First-principles data

[r²SCAN] Hf3Mn2Ga6 (Pmmn), (011) surface, ending in Ga over HfGa and, on the other side, ending in 2 Mn over Ga and Ga: avg. surface energy γs = 1.55 J/m^2, mean tensile surface stress averaged over in-plane directions = 2.0 N/m
[r2SCAN+rVV10] Cd3Te2Se (Cc, No. 9), (101) surface plane, Cd-terminated, with CdTe2Se beneath: avg. surface energy γs = 0.40 J/m^2, mean tensile surface stress averaged over in-plane directions = 0.3 N/m
[r²SCAN] Ti6Si2B (P-62m, No. 189), (11-20) surface plane, terminated by 2 Ti, with Si2B beneath and, on the other side, Ti-terminated, with 2 Ti beneath: avg. surface energy γs = 2.40 J/m^2, mean tensile surface stress averaged over in-plane directions = 2.0 N/m
[r2SCAN+rVV10] anti-Th3P4-type Pr4Bi3, (211) surface plane, Pr-terminated, with Pr and Bi beneath and, on the other side, Pr-terminated, with Bi beneath: avg. surface energy γs = 0.99 J/m^2, mean tensile surface stress averaged over in-plane directions = 0.3 N/m